Calculated properties

Al3PAs2 [Imm2] (+1.5% biaxial strain in the (001) plane) was studied in HSE06 hybrid DFT, where its computed minimum vertical band gap equals 2.332 eV. Within r2SCAN+U, triclinic BaCu2As2O8 [P-1] is found to have a Néel temperature TN of 14 K, a TMF of 30 K, a paramagnetic Curie temperature θp of -27 K, a bandwidth of the spin-wave dispersion of 17 meV, a maximum magnon velocity of 8.9 km s⁻¹ and a lowest spin-wave speed c_min of 1.8 km s⁻¹.